Simulation summary

1T-PdSe2 (space group P-3m1) by DFT-HSE06 => conventional cell volume 60.84 Å³, number of formula units Z 1
rock-salt ScP (space group Fm-3m) by r2SCAN+rVV10 => conventional cell volume (Z = 4) 149.3 Å³
CaTaCo₅Ni₅ (space group Cmm2) by MACE-MPA-0 (machine-learned potential) => conventional cell volume 314.4 Å³, number of formula units Z 2, volume per atom 13.10 Å³
SnC7 (space group P-43m) by DFT-PBE => conventional cell volume 65.20 Å³, number of atoms in the cell 8, volume per atom 8.150 Å³
NaCuO (space group I4/mmm) by DFT-PBE => conventional cell volume (24 atoms) 375.1 Å³
Ba₂MgH₆ (space group Fm-3m) by DFT-PBEsol => conventional cell volume 502.6 Å³, number of atoms in the cell 36, volume per atom 13.96 Å³
Ba₆Bi₂P (space group P2₁/c) by r2SCAN+rVV10 => conventional cell volume (18 atoms) 829.3 Å³
Cs4TlBi3 (space group Pmm2) by r2SCAN+rVV10 => conventional cell volume (8 atoms) 400.3 Å³
Heusler GdAg₂In by DFT-r2SCAN => conventional cell volume 342.1 Å³, number of formula units Z 4, volume per atom 21.38 Å³
Ga₈P₇As (space group Cm) by GFN1-xTB (tight binding) => conventional cell volume 725.6 Å³, number of formula units Z 2
TiSnWO₆ (space group Pna2₁) by r2SCANh => conventional cell volume 471.6 Å³, number of atoms in the cell 36, volume per atom 13.10 Å³
AgScSeS (space group Cm) by DFT-r2SCAN => conventional cell volume 166.5 Å³, number of atoms in the cell 8
Ru₂PtNi (space group P4mm) by DFT-r2SCAN => conventional cell volume 53.09 Å³, number of formula units Z 1
Pd₃AgAuSn (space group Pm) by DFT (LDA) => conventional cell volume (6 atoms) 94.48 Å³
HgZnO₂ (space group P3m1) by SevenNet-0 (machine-learned potential) => conventional cell volume (4 atoms) 60.46 Å³
Hf₂Nb₃CrN₆ (space group P3m1) by DFT-r2SCAN (remark: doubtful) => conventional cell volume (12 atoms) 128.9 Å³
BaNb₃O₆ (space group P-62m) by DFT-PBEsol => conventional cell volume (10 atoms) 147.0 Å³
Y₃Mn₂Tl₄Ga₅ (space group Immm) by DFT-PBE => conventional cell volume 600.3 Å³, number of formula units Z 2, volume per atom 21.44 Å³
zircon-type dysprosium orthovanadate by DFT-PBEsol => conventional cell volume 317.0 Å³, number of atoms in the cell 24, volume per atom 13.21 Å³
Sr₄Sn₂SbP₃ (space group Cm) by PET-OMat-S (machine-learned potential) => conventional cell volume 597.8 Å³, number of atoms in the cell 20, volume per atom 29.89 Å³
Cu₃PSSe₃ (space group Cm) by DFT (LDA) => conventional cell volume (Z = 2) 298.3 Å³, volume per atom 18.64 Å³
C4H12AgN2O6 (space group C2/c) by r2SCAN+D3(BJ) => conventional cell volume (Z = 4) 835.7 Å³
HfTeS (space group P3m1) by DFT (LDA) => conventional cell volume (Z = 1) 72.90 Å³
MgZnHg4S6 (space group Cm) by DFT-HSE06 => conventional cell volume (24 atoms) 583.6 Å³
RbLuW₂O₈ (space group P-3m1) by r2SCANh => conventional cell volume (12 atoms) 233.0 Å³
TaWC₂ (space group P-6m2) by PET-OMat-S (machine-learned potential) => conventional cell volume 44.20 Å³, number of atoms in the cell 4
lanthanum iron oxide (space group R-3c) by DFT-PBEsol => conventional cell volume (hexagonal axes, 30 atoms) 335.2 Å³
BaMgCu (space group P-62m) by DFT-r2SCAN => conventional cell volume (Z = 3) 257.6 Å³, volume per atom 28.62 Å³
Al₂PAs (space group F-43m) by RPBE => conventional cell volume (64 atoms) 1451 Å³
LaPt (space group Cmcm) by vdW-DF3-opt2 => conventional cell volume 199.0 Å³, number of atoms in the cell 8
Sc₃PtNi₂ (space group P4/mmm) by DFT-HSE06 => conventional cell volume (6 atoms) 98.39 Å³
Ta₃N₂ (space group R-3c) by DFT-PBEsol => conventional cell volume (hexagonal axes) 363.0 Å³, number of formula units Z 6, volume per atom 12.10 Å³